crystal & symmetry & case & functional & remark & result \\
\hline
Zn2WO4 & C2/c & O vacancy, site 8f at 0.15 0.29 0.68 & r2SCAN with HSE06 band edges & - & transition level above valence band (-1/-2) 1.37 eV; transition level below conduction band (-1/-2) 0.50 eV \\
InSiO3 & No. 162 & H at an interstitial site & DFT-HSE06 & - & transition level above valence band (+1/-1) 3.27 eV; transition level below conduction band (+1/-1) 1.09 eV \\
chalcopyrite ZnSiSb2 & - & Li replacing Zn & DFT-HSE06 & - & transition level above valence band (0/-1) 0.01 eV; transition level below conduction band (0/-1) 1.16 eV \\
hexagonal La2O3 & No. 164 & Ti replacing La & DFT-HSE06 & - & transition level above valence band (+1/0) 3.97 eV; transition level below conduction band (+1/0) 1.31 eV; transition level above valence band (0/-1) 4.74 eV; transition level below conduction band (0/-1) 0.54 eV; transition level above valence band (-1/-2) 4.84 eV; transition level below conduction band (-1/-2) 0.44 eV \\
sphalerite ZnTe & - & Cl–vacancy defect pair (Cl_Te–V_Te) & DFT-HSE06 & the host may rearrange around Cl_Te–v_Te(+1); the host may rearrange around Cl_Te–v_Te(-1) & transition level above valence band (+1/-1) 1.40 eV; transition level below conduction band (+1/-1) 0.84 eV \\
rutile SnO2 & P42/mnm & Mg on Sn's site & PBE0 & the host may rearrange around Mg_Sn(+1) & transition level above valence band (+1/0) 0.80 eV \\
alpha-Ga4GeO8 & - & Ga-site vacancy, 4i site at (0.46, 0, 0.28) & r2SCAN with HSE06 band edges & - & transition level above valence band (-2/-3) 2.67 eV; transition level below conduction band (-2/-3) 1.58 eV \\
BaHfSi3O9 & No. 188 & Nb replacing Hf & r2SCAN with HSE06 band edges & - & transition level above valence band (0/-1) 5.35 eV \\